First-principles data

V on Si's site in amorphous Si3N4 (mean over sites) was studied in r2SCAN (remark: the same calculation in HSE06 failed its lab check in oxides; a learned potential made the glass), where its transition level above valence band (+1/0) equals 0.56 eV, its transition level above valence band (0/-1) equals 1.74 eV and its transition level above valence band (-1/-2) equals 2.65 eV.

Within r2SCAN, H_{i}-Mg_{Si} in low quartz (SiO2) is found to have a transition level above valence band (0/-1) of 1.39 eV.

A Zr_{Pr} center in PrInO3 (Pnma) was studied in r2SCAN with HSE06 band edges (remark: 4f levels left out), where its transition level above valence band (+1/0) equals 4.19 eV and its transition level below conduction band (+1/0) equals 0.01 eV.

N on O's site in wurtzite ZnO (P63mc) was studied in r2SCAN with HSE06 band edges, where its transition level above valence band (+1/0) equals 0.81 eV, its transition level below conduction band (+1/0) equals 1.71 eV, its transition level above valence band (0/-1) equals 1.57 eV and its transition level below conduction band (0/-1) equals 0.96 eV. In experiments on ZnO (P63mc), the defect level above the valence band is 0.18 eV (for N, acceptor, photoluminescence).

A V_{As} center in Hg2GeSiAs4 (I-4) was studied in r2SCAN+rVV10 with HSE06 band edges (remark: further charges may be stable), where its transition level above valence band (0/-1) equals 0.07 eV and its transition level below conduction band (0/-1) equals 0.02 eV.

A S_{P} center in Sr3Al2P4 (C2/c) (Wyckoff position 8f (0.16, 0.08, 0.58)) was studied in HSE06, where its transition level above valence band (+1/0) equals 1.93 eV and its transition level below conduction band (+1/0) equals 0.04 eV.

An O_{N} center in Mg2NF (I41/amd) was studied in HSE06, where its transition level above valence band (+1/0) equals 3.56 eV and its transition level below conduction band (+1/0) equals 0.04 eV.

Within r2SCAN, a Ta_{Si} center in non-crystalline N18.18O45.45Si36.36 (site average) (remark: the same calculation in HSE06 failed its lab check in oxides; a learned potential made the glass) is found to have a transition level above valence band (+1/0) of 2.43 eV and a transition level above valence band (0/-1) of 3.15 eV.

Within r2SCAN, V_{Se}-N_{Se} in 2H-WSe2 is found to have a transition level above valence band (+1/0) of 0.35 eV and a transition level above valence band (0/-1) of 0.74 eV.

Interstitial H in Sm(SeO3)Cl (Pnma) was studied in HSE06 (remark: 4f levels left out), where its transition level above valence band (+1/0) equals 3.53 eV, its transition level below conduction band (+1/0) equals 2.51 eV, its transition level above valence band (0/-1) equals 3.90 eV and its transition level below conduction band (0/-1) equals 2.14 eV.

Within r2SCAN+rVV10 with HSE06 band edges, a H_{i} center in Zn4TeSe3 (P-43m) is found to have a transition level above valence band (+1/-1) of 1.21 eV and a transition level below conduction band (+1/-1) of 0.92 eV.

A V_{I} center in Rb2K2OI2 (I4/mmm) was studied in HSE06, where its transition level above valence band (+1/0) equals 1.22 eV, its transition level below conduction band (+1/0) equals 1.22 eV, its transition level above valence band (0/-1) equals 2.35 eV and its transition level below conduction band (0/-1) equals 0.09 eV.

Br on S's site in Ca2P2S6 (P21/c) (site 4e at 0.38 0.01 0.76) was studied in DD-RSH-CAM (remark: further charges may be stable), where its transition level above valence band (+1/-1) equals 2.63 eV and its transition level below conduction band (+1/-1) equals 2.30 eV.

Within r2SCAN with HSE06 band edges, a C_{O} center in triclinic Mg2B2O5 (lattice site 2i, frac. coords [0.06, 0.86, 0.3]) (remark: further charges may be stable) is found to have a transition level above valence band (+4/+2) of 1.18 eV, a transition level below conduction band (+4/+2) of 5.99 eV, a transition level above valence band (+2/+1) of 1.91 eV, a transition level below conduction band (+2/+1) of 5.27 eV, a transition level above valence band (+1/0) of 2.12 eV and a transition level below conduction band (+1/0) of 5.06 eV.

A F_{O} center in SrMgB2O5 (P21/c) (atomic position 4e: 0.13, 0.18, 0.88) was studied in r2SCAN with HSE06 band edges, where its transition level above valence band (+1/-1) equals 4.68 eV and its transition level below conduction band (+1/-1) equals 1.95 eV.

A N_{Se} center in wurtz-stannite Cu2MgSiSe4 (at (0, 0.7, 0.34), Wyckoff 2a) was studied in DD-RSH-CAM (remark: further charges may be stable), where its transition level above valence band (0/-1) equals 1.24 eV and its transition level below conduction band (0/-1) equals 1.68 eV.

Within r2SCAN with HSE06 band edges, a Sm_{Te} center in zincospiroffite (Zn2Te3O8) (Wyckoff position 8f (0.14, 0.2, 0.05)) (remark: further charges may be stable; 4f levels left out) is found to have a transition level above valence band (+1/0) of 1.24 eV, a transition level below conduction band (+1/0) of 3.52 eV, a transition level above valence band (0/-1) of 1.38 eV and a transition level below conduction band (0/-1) of 3.38 eV.

Within r2SCAN+rVV10 with HSE06 band edges, a Sb_{Te} center in CdInSbTe (R3m) is found to have a transition level above valence band (0/-1) of 0.03 eV and a transition level below conduction band (0/-1) of 0.78 eV.

A Pm_{Ba} center in orthorhombic Ba2SiO4 (on the 4c site with fractional coordinates (0.01, 0.25, 0.19)) was studied in HSE06 (remark: 4f levels left out), where its transition level above valence band (+1/0) equals 5.79 eV, its transition level below conduction band (+1/0) equals 0.63 eV, its transition level above valence band (-2/-3) equals 6.12 eV and its transition level below conduction band (-2/-3) equals 0.30 eV.

Within DD-RSH-CAM, an O_{F} center in Ge3F8 (P21/c) (atomic position 4e: 0.02, 0.56, 0.36) is found to have a transition level above valence band (+1/-1) of 3.39 eV and a transition level below conduction band (+1/-1) of 4.57 eV.

Zr_{La}-Si_{La} in A-La2O3 was studied in HSE06 (remark: the host may rearrange around Si_La–Zr_La(+3)), where its transition level above valence band (+3/+2) equals 0.46 eV and its transition level below conduction band (+3/+2) equals 4.85 eV.

Within HSE06, V_{C}-F_{C} in 4H-SiC (P63mc) (remark: at or just beyond a band edge in HSE06) is found to have a transition level above valence band (+4/+3) of -0.02 eV and a transition level below conduction band (+4/+3) of 3.16 eV.

A Ge_{Mg} center in chalcopyrite MgGeP2 was studied in r2SCAN with HSE06 band edges, where its transition level above valence band (+2/+1) equals 1.03 eV, its transition level below conduction band (+2/+1) equals 1.08 eV, its transition level above valence band (+1/0) equals 1.31 eV and its transition level below conduction band (+1/0) equals 0.80 eV.

A N_{Se} center in GeAsSe (C2/m) was studied in r2SCAN+rVV10 with HSE06 band edges, where its transition level above valence band (0/-1) equals 0.21 eV and its transition level below conduction band (0/-1) equals 0.88 eV.